{"compound": "Cd2TeSe", "space_group": "R3m", "method": "GW (G0W0 from r2SCAN)", "calculated least direct gap [eV]": 1.30, "quasiparticle weight at valence top": 0.77, "quasiparticle weight at conduction bottom": 0.79, "calculated band gap with spin-orbit coupling [eV]": 1.05, "calculated least direct gap with spin-orbit coupling [eV]": 1.05}
{"compound": "Tutton salt Rb2Co(SeO4)2·6H2O", "method": "HSE06 hybrid DFT", "calculated least direct gap [eV]": 4.67}
{"compound": "Al4GaSb5", "space_group": "R3m, rhombohedral", "experiment": "Al0.8Ga0.2Sb (alloy, F-43m): band gap = 1.49 eV (300 K, cast ingot, p-type 8.6e17 to 2.8e18 cm-3, optical)", "method": "HSE06 hybrid DFT", "calculated least direct gap [eV]": 1.33, "calculated band gap with spin-orbit coupling [eV]": 1.11, "density [g/cm³]": 4.46, "energy above competing phases [meV/atom]": 1}
{"compound": "RuCoPbO6", "space_group": "P312, trigonal", "method": "HSE06 hybrid DFT", "calculated least direct gap [eV]": 0.92}